Calculations on AgZnAl2 in No. 99 with r2SCAN yield a mean Bader basin volume (Ag) of 18.6 Å³, a mean Bader basin volume (Zn) of 15.6 Å³ and a mean Bader basin volume (Al) of 14.7 Å³.

Calculations on Sr2Ag2PBi in No. 156 with PBEsol yield a density of states within about 0.4 eV of the Fermi level of 0.172 states/eV per atom.

Calculations on F on O's site next to Ta on Sn's site in rutile SnO2 in P42/mnm with r2SCAN yield a lowest energy found relative to the nearest pair (charge +2, 3.61 Å apart) of -0.08 eV, a lowest energy found relative to the nearest pair (charge +2, 3.81 Å apart) of 0.01 eV, a lowest energy found relative to the nearest pair (charge +2, 4.26 Å apart) of -0.10 eV, a lowest energy found relative to the nearest pair (charge +2, 4.67 Å apart) of -0.03 eV and a lowest energy found relative to the nearest pair (charge +2, 4.83 Å apart) of -0.10 eV.

With r2SCAN, we obtain for La2Au4GaSi3 in P-4m2 an electrons per atom (filled shells, Ga 4s) of 1.3, a band centre from the Fermi level (filled shells, Ga 4s) of -6.62 eV, an electrons per atom (filled shells, Ga 4p) of 2.2, a band centre from the Fermi level (filled shells, Ga 4p) of -3.60 eV, an electrons per atom (filled shells, Si 3p) of 3.0 and a band centre from the Fermi level (filled shells, Si 3p) of -3.62 eV.

Calculations on Pt(NH3)2(OH)2Cl2 in No. 11 with r²SCAN+rVV10 yield an energy of formation of -0.7 eV per atom.

With r2SCAN, we obtain for FePd3Al4 in No. 123 a net moment of 0.0 μB per atom.

With r²SCAN+U, we obtain for LaCrF6 in No. 225 a distance to the next valence band of its spin of 0.00 eV.

With r²SCAN+rVV10 with HSE06 band edges, we obtain for N_B in boron nitride in No. 194 (optimal growth conditions for forming the defect) (remark: further charges may be stable; The perfect crystal gains by a distortion that a defect or a carrier set off in another calculation, so it is probably unstable at 0 K, and these numbers are for the undistorted form) a formation energy with Fermi level in mid gap of 5.95 eV.

Calculations on CoPd2Se2 in Ibam with r2SCAN yield a net moment of 0.0 μB per atom.

With optB86b-vdW, we obtain for Nb4Ga2BC in P-31m a density of states within about 0.4 eV of the Fermi level of 0.376 states/eV per atom.

With GAM, we obtain for MnNiSe3S in No. 8 a net moment of 0.5 μB per atom.

With r2SCAN, we obtain for Ni4GeB in No. 15 a field gradient Vzz (Ge) of 5.63 ×10²¹ V/m², a field gradient's asymmetry (Ge) of 0.45, a quadrupole coupling size (Ge) of 26.7 MHz, a highest NQR line (Ge) of 4.37 MHz, a field gradient Vzz (B) of 0.80 ×10²¹ V/m² and a field gradient's asymmetry (B) of 0.77.

With r2SCAN, we obtain for chalcopyrite zinc germanium phosphide in No. 122 a Frohlich mass (hole) of 0.37 m_e and a Frohlich mass (electron) of 0.40 m_e.

With r2SCAN, we obtain for La3Cu3Zn8 in No. 71 an elastic constant (C44) of 24.7 GPa, an elastic constant (C55) of 16.5 GPa and an elastic constant (C66) of 40.9 GPa.

Calculations on LaPdP in No. 194 with r2SCAN yield an energy of formation of -1.4 eV per atom.

With r2SCAN, we obtain for YV2Si2 in No. 139 a nearest neighbours (Si–Si) of 2.42 Å, a nearest neighbours (V–Si) of 2.50 Å and a nearest neighbours (Y–Si) of 2.99 Å.

With QSGW, we obtain for PNO2F6 in No. 12 (pressurized to 2 GPa) a calculated smallest direct gap of 11.48 eV.

Calculations on Al_Zn in zinc bromide in No. 142 with r²SCAN+rVV10 with HSE06 band edges yield a transition level above valence band (+1/-1) of 3.60 eV and a transition level below conduction band (+1/-1) of 0.91 eV.

With r²SCAN+U shifted to the HSE06 gap, we obtain for FrMnFeF6 in No. 74 a refractive index at long wavelengths of 1.62, an electronic permittivity of 2.62, a refractive index at 589 nm of 1.74, a birefringence at long wavelengths of 0.068, a birefringence at 589 nm of 0.255 and an onset of direct absorption at 1 per μm of 1.98 eV.

Calculations on CoPt2Cu4 in No. 71 with PBEsol+DMFT yield a largest lasting moment of a d shell in the paramagnet of 1.660 μB and a largest instantaneous moment of a d shell of 1.870 μB.

With PBEsol, we obtain for Lu substituting for Hf in Ba2HfO4 in I4/mmm (1 in 5) a largest spin moment on one atom of 0.176 μB.

With HSE06, we obtain for O on N's site next to interstitial H in Si2N2O in Cmc21 a metastable transition level above valence band (+1/0) of 0.47 eV, a metastable transition level below conduction band (+1/0) of 6.14 eV, a metastable transition level above valence band (0/-1) of 6.60 eV and a metastable transition level below conduction band (0/-1) of 0.00 eV.

With r²SCAN+rVV10, we obtain for BaBiSb in P21/m an absorption of a small sphere in water (400 to 700 nm) of 14 μm²/μm³ and an absorption of a small sphere in water (700 to 1350 nm) of 4.1 μm²/μm³.

Calculations on In_Cd in Cu2CdGeSe2S2 in No. 42 with HSE06 yield a transition level above valence band (+1/0) of 1.21 eV and a transition level below conduction band (+1/0) of 0.01 eV.